Calculated properties

## Zn7CuO8 in P4/mmm
MACE-MPA-0 (machine-learned potential) results
elastic stiffness coefficient c44: 80.92 GPa
polycrystalline Poisson's ratio ν (Hill average): 0.359
aggregate compressional wave velocity V_P: 6.195 km/s
transverse acoustic velocity v_T in polycrystalline form: 2.907 km/s
Debye temperature Θ_D from the average sound velocity: 450.3 K

## Nb₄Ga₃ in P6/mmm
PET-OMAD-S (machine-learned potential) results
elastic stiffness coefficient c44: 69.85 GPa
polycrystalline Poisson's ratio ν (Hill average): 0.298
aggregate compressional wave velocity V_P: 5.410 km/s
transverse acoustic velocity v_T in polycrystalline form: 2.904 km/s
Debye temperature Θ_D from the average sound velocity: 382.1 K

## CuAu-ordered CuInS₂
PBEsol+D3(BJ) results
elastic stiffness coefficient c44: 34.11 GPa
polycrystalline Poisson's ratio ν (Hill average): 0.362
aggregate compressional wave velocity V_P: 4.836 km/s
transverse acoustic velocity v_T in polycrystalline form: 2.252 km/s
Debye temperature Θ_D from the average sound velocity: 277.3 K
observed: CuInS2 (chalcopyrite, I-42d): Debye temperature 273 K (low-temperature limit, T to 0 K)

## Ga₅Al₂SbAs₆ in R3m
DFT (PBEsol) results
elastic stiffness coefficient c44: 34.85 GPa
polycrystalline Poisson's ratio ν (Hill average): 0.257
Vickers hardness (empirical model): 5.824 GPa
aggregate compressional wave velocity V_P: 4.900 km/s
transverse acoustic velocity v_T in polycrystalline form: 2.803 km/s
Debye temperature Θ_D from the average sound velocity: 323.6 K

## Y₂NS in R3m
PET-OMat-S (machine-learned potential) results
elastic stiffness coefficient c44: 70.73 GPa
polycrystalline Poisson's ratio ν (Hill average): 0.234
aggregate compressional wave velocity V_P: 6.236 km/s
transverse acoustic velocity v_T in polycrystalline form: 3.677 km/s
Debye temperature Θ_D from the average sound velocity: 462.8 K

## MgHfPt2Bi2 in I-42d
PET-OMat-S (machine-learned potential) results
elastic stiffness coefficient c44: 41.99 GPa
polycrystalline Poisson's ratio ν (Hill average): 0.314
aggregate compressional wave velocity V_P: 3.476 km/s
transverse acoustic velocity v_T in polycrystalline form: 1.810 km/s
Debye temperature Θ_D from the average sound velocity: 211.0 K

## NaGaGeSe₄ in I4̄
PET-OMAD-S (machine-learned potential) results
elastic stiffness coefficient c44: 8.39 GPa
highest zone-center phonon frequency of the computed cell: 280.1 1/cm
polycrystalline Poisson's ratio ν (Hill average): 0.349
aggregate compressional wave velocity V_P: 2.621 km/s
transverse acoustic velocity v_T in polycrystalline form: 1.262 km/s
Debye temperature Θ_D from the average sound velocity: 140.0 K

## ZrTiSe₂H₂Br₂ in R3m, 1/1 SL
PET-OMAD-S+D3(BJ) (machine-learned potential) results
elastic stiffness coefficient c44: 15.58 GPa
polycrystalline Poisson's ratio ν (Hill average): 0.249

## Zr₄AuIn₃ in P4/mmm
SevenNet-l3i5 (machine-learned potential) results
elastic stiffness coefficient c44: 46.19 GPa
polycrystalline Poisson's ratio ν (Hill average): 0.379
aggregate compressional wave velocity V_P: 3.887 km/s
transverse acoustic velocity v_T in polycrystalline form: 1.718 km/s
Debye temperature Θ_D from the average sound velocity: 206.6 K

## Co₄PdRu₃ in P6̄m2
MACE-MPA-0 (machine-learned potential) results
remark: not the ground state
elastic stiffness coefficient c44: 98.68 GPa
polycrystalline Poisson's ratio ν (Hill average): 0.274
aggregate compressional wave velocity V_P: 5.844 km/s
transverse acoustic velocity v_T in polycrystalline form: 3.263 km/s
Debye temperature Θ_D from the average sound velocity: 464.2 K

## VAu₃ in Pm3̄m
hybrid DFT (HSE06) results
elastic stiffness coefficient c44: 40.53 GPa
maximum spin magnetic moment on a single atom: 2.739 μ_B
polycrystalline Poisson's ratio ν (Hill average): 0.381
aggregate compressional wave velocity V_P: 3.383 km/s
transverse acoustic velocity v_T in polycrystalline form: 1.486 km/s
Debye temperature Θ_D from the average sound velocity: 192.4 K

## MgCdZn₂O₄ in R3m
SevenNet-l3i5 (machine-learned potential) results
elastic stiffness coefficient c44: 25.08 GPa
polycrystalline Poisson's ratio ν (Hill average): 0.372
aggregate compressional wave velocity V_P: 5.580 km/s
transverse acoustic velocity v_T in polycrystalline form: 2.522 km/s
Debye temperature Θ_D from the average sound velocity: 356.2 K